Simulation summary

We ran the study of adsorption in HSE06+D4 (starting from r2SCAN+rVV10's structures) on the (100) surface of half-Heusler TiPtGe in F-43m (slab: large) and found that its E_ads of CO (HSE06+D4) is -2.15 eV.

When the (0001) surface of Ag2MnWO6 in P-31c (slab: large) is calculated with the study of adsorption in HSE06+D4 (starting from r2SCAN's structures), the E_ads of CO (HSE06+D4) is -0.78 eV.